At the r2SCAN level, HfTi3 (P63/mmc) shows a nearest neighbours (Ti–Ti) of 2.90 Å and a nearest neighbours (Hf–Ti) of 2.97 Å.
According to r2SCAN+rVV10, TlZnGaBr4 (P2_1/m) has a nearest neighbours (Zn–Br) of 2.40 Å, a nearest neighbours (Ga–Br) of 3.01 Å and a nearest neighbours (Tl–Br) of 3.28 Å.
According to r2SCAN, La8Co4Au (C2/m) has a nearest neighbours (La–Co) of 2.34 Å and a nearest neighbours (Co–Au) of 2.75 Å.
According to r2SCAN+rVV10, C14H9CuNO5 (P2_1) has a nearest neighbours (H–C) of 1.08 Å, a nearest neighbours (C–O) of 1.23 Å, a nearest neighbours (N–C) of 1.35 Å, a nearest neighbours (C–C) of 1.37 Å and a nearest neighbours (Cu–O) of 1.91 Å.